DFT (PBEsol) predicts that CdZnSn (P63mc, no. 186) has a volume of the unit cell of 132.5 Å³ and a number of formula units Z of 2.
DFT-LDA gives rorisite (CaFCl) (P4/nmm, no. 129) a cell volume of 95.06 Å³ and a number of formula units Z of 2.
r2SCAN meta-GGA predicts that TiCoRuGa (F-43m, no. 216) has a unit-cell volume (Z = 4) of 207.5 Å³.
r²SCAN+U gives Ho3Fe5O12 (Ia-3d) a volume of the conventional unit cell of 1880 Å³ and a number of formula units Z of 8.
rev-vdW-DF2 gives Ti4SnS10 (C2/m, no. 12) a cell volume V of 596.2 Å³, a number of atoms in the cell of 30 and a volume per atom of 19.87 Å³.
r2SCAN meta-GGA predicts that BaZnO2 (R-3m) has a cell volume (hexagonal axes, Z = 3) of 267.0 Å³.
DFT-LDA predicts that L10 NiCu (P4/mmm) has a unit cell volume of 21.01 Å³ and a number of formula units Z of 1.
DFT (PBEsol) predicts that SrFeMnSi2 (I-4m2, no. 119) has a unit cell volume (10 atoms) of 165.1 Å³ and a volume per atom of 16.51 Å³.
r²SCAN+rVV10 predicts that CsTeSe (Cm, no. 8) has a unit cell volume of 490.7 Å³ and a number of formula units Z of 4.
r2SCAN meta-GGA gives Th3P4-type Th3As4 a conventional cell volume (28 atoms) of 705.9 Å³ and a volume per atom of 25.21 Å³.
HSE06 hybrid DFT predicts that KUF6 (R-3) has a volume of the conventional unit cell (hexagonal axes) of 427.3 Å³ and a number of formula units Z of 3.
DFT (PBEsol) predicts that NiZrGeAs (P4/nmm) has a unit cell volume of 125.7 Å³ and a number of formula units Z of 2.
MACE-MPA-0 (machine-learned potential) predicts that Co2PBr (P-6m2, no. 187) has a volume of the conventional unit cell (Z = 1) of 60.66 Å³.
DFT (PBEsol) predicts that MoVC2 (P-3m1, no. 164) has a unit cell volume (4 atoms) of 38.85 Å³.
r²SCAN+rVV10 gives TlTe (I4/mcm, no. 140) a cell volume (16 atoms) of 526.1 Å³.
r²SCAN+U gives Na2ZnBeF6 (Fm-3m, no. 225) a volume of the unit cell of 417.6 Å³ and a number of atoms in the cell of 40.
r2SCAN meta-GGA predicts that Ta2AlGe (Immm, no. 71) has a volume of the conventional unit cell of 132.6 Å³ and a number of atoms in the cell of 8.
PET-OMat (a learned potential that was trained on PBE), at its own relaxed structure and not DFT's predicts that β-BeI2 has a conventional cell volume of 3684 Å³ and a number of atoms in the cell of 96.
PET-OMAD-S (machine-learned potential) gives PtCd2 (Fm-3m, no. 225) a cell volume (Z = 4) of 253.9 Å³ and a volume per atom of 21.16 Å³.
HSEsol gives InB4P5 (R3m, no. 160) a unit-cell volume (hexagonal axes, Z = 3) of 407.6 Å³.
r²SCAN+rVV10 gives BaLuAgTe3 (P21/m, no. 11) a cell volume of 387.6 Å³ and a number of formula units Z of 2.
r2SCAN meta-GGA predicts that Nb4VCo5 (P4/mmm, no. 123) has a conventional cell volume (Z = 1) of 134.0 Å³.
HSEsol gives MgZn4S3Te2 (R3m, no. 160) a cell volume V (hexagonal axes) of 699.1 Å³ and a number of formula units Z of 3.
r²SCANh predicts that CrCd4In7Sn4As16 (I-4, no. 82) has a unit cell volume (64 atoms) of 1780 Å³.
r2SCAN meta-GGA predicts that BaScAgSe3 (P21/m) has a unit-cell volume (12 atoms) of 313.3 Å³.
r2SCAN meta-GGA gives Zn3InGaO6 (Cm) a volume of the unit cell (88 atoms) of 1037 Å³.
PET-OMat-S (machine-learned potential) gives NaHoS2 (R-3m) (remark: not the ground state) a unit-cell volume (hexagonal axes) of 272.7 Å³ and a number of atoms in the cell of 12.
r2SCAN meta-GGA predicts that Ba2YTaO6 (C2/m, no. 12) has a volume of the unit cell (20 atoms) of 301.8 Å³.
GAM predicts that Hf2GaN (Cm, no. 8) has a unit cell volume (8 atoms) of 125.1 Å³.
DFT (PBEsol) predicts that monoclinic NiP2 has a unit cell volume (Z = 4) of 171.1 Å³.
rev-vdW-DF2 gives WMn3Te8 (R-3m, no. 166) a cell volume V (hexagonal axes, Z = 3) of 931.0 Å³ and a volume per atom of 25.86 Å³.
PET-OMat-S (machine-learned potential) predicts that WMoO6 (Pmma, no. 51) has a volume of the conventional unit cell (16 atoms) of 229.1 Å³.